Calculated properties

Task: estimate the r²SCAN result for AgZn₂InS₄ [I4̄2m].
Answer: shear modulus 23.5 GPa, Young's modulus 63.3 GPa, Poisson ratio 0.35, density 4.56 g/cm³, hydrostatic bulk modulus 69.0 GPa and universal anisotropy index 0.89

Task: estimate the r2SCAN+rVV10 result for C₂H₆MnO₆P₂ [P1̄].
Answer: shear modulus 24.7 GPa, Young's modulus 65.0 GPa, Poisson ratio 0.32, density 2.52 g/cm³, hydrostatic bulk modulus 56.1 GPa and universal anisotropy index 1.5

Q: What does r²SCAN give for Co₅Ir₃ [C2/c]?
A: The shear modulus is 115 GPa, the Young's modulus is 301 GPa, the Poisson ratio is 0.31, the density is 14.8 g/cm³, the hydrostatic bulk modulus is 257 GPa and the universal anisotropy index is 0.10.

Q: What does r²SCAN give for Na3MoO4Cl [P4/nmm]?
A: The shear modulus is 23.7 GPa, the Young's modulus is 59.3 GPa, the Poisson ratio is 0.25, the density is 2.98 g/cm³, the hydrostatic bulk modulus is 39.5 GPa and the universal anisotropy index is 0.07.

Q: What does r²SCAN give for MgNb₃Ru₄ [I4/mmm]?
A: The shear modulus is 99.5 GPa, the Young's modulus is 261 GPa, the Poisson ratio is 0.31, the density is 9.53 g/cm³, the hydrostatic bulk modulus is 228 GPa and the universal anisotropy index is 0.02.

Task: estimate the r²SCAN result for Mg₂AgAu₂ [P4/mbm].
Answer: shear modulus 23.6 GPa, Young's modulus 64.7 GPa, Poisson ratio 0.37, density 9.92 g/cm³, hydrostatic bulk modulus 79.0 GPa and universal anisotropy index 1.6

Q: What does r²SCAN give for Ta₄CoP [I422]?
A: The shear modulus is 143 GPa, the Young's modulus is 359 GPa, the Poisson ratio is 0.26, the density is 14.7 g/cm³, the hydrostatic bulk modulus is 246 GPa and the universal anisotropy index is 0.01.

Task: estimate the r²SCAN result for Zn₃Fe₂GeS₈ [Pc].
Answer: shear modulus 24 GPa and Young's modulus 60 GPa

Q: What does r²SCAN give for NaGeSi₅ [Pnma]?
A: The shear modulus is 37 GPa and the Young's modulus is 97 GPa.

Q: What does r²SCAN give for Y₂Mn₂Co₁₅ [R3̄m]?
A: The shear modulus is 64 GPa and the Young's modulus is 168 GPa.

Task: estimate the r²SCAN result for Y2GeSi2 [Immm].
Answer: shear modulus 55.7 GPa, Young's modulus 136 GPa, Poisson ratio 0.22, density 4.91 g/cm³, hydrostatic bulk modulus 80.6 GPa and universal anisotropy index 0.28

Task: estimate the r²SCAN result for Mg₅Pt₄Cu [P4/mmm].
Answer: shear modulus 57.5 GPa, Young's modulus 149 GPa, Poisson ratio 0.29, density 10.4 g/cm³, hydrostatic bulk modulus 119 GPa and universal anisotropy index 1.5